{"compound": "elpasolite K2LiAlH6", "method": "HSE06", "volume per atom [Å^3/atom]": 11.8}
{"compound": "SrMnGe", "space_group": "P4/nmm", "method": "r2SCAN", "theoretical band-gap energy [eV]": 0.11}